{"formula": "Mg3GeN3", "sg": "#148", "xc": "r²SCAN", "unit-cell volume (hexagonal axes) [Å³]": 557.8, "number of formula units Z": 6, "volume per atom [Å³]": 13.28}
{"formula": "CsAu3S2", "sg": "#164", "xc": "MS1", "volume of the unit cell [Å³]": 191.6, "number of atoms in the cell": 6}
{"formula": "alpha-quartz GeO2", "xc": "r²SCAN", "unit cell volume (Z = 3) [Å³]": 122.3}
{"formula": "Mg3V2O8", "sg": "R-3m", "xc": "r²SCAN", "cell volume V (hexagonal axes, Z = 3) [Å³]": 426.7}
{"formula": "ScZr2MgN", "sg": "P4/mmm", "xc": "r²SCAN", "cell volume [Å³]": 91.61, "number of atoms in the cell": 5}
{"formula": "Na2PbO3", "sg": "#12", "xc": "r²SCAN", "cell volume V (Z = 4) [Å³]": 312.0}
{"formula": "Na2TiOS2", "sg": "#14", "xc": "r²SCAN", "conventional cell volume [Å³]": 488.6, "number of atoms in the cell": 24}
{"formula": "TiRuW2N4", "sg": "#25", "xc": "GGA-PBEsol", "volume of the conventional unit cell (Z = 1) [Å³]": 80.38, "volume per atom [Å³]": 10.05}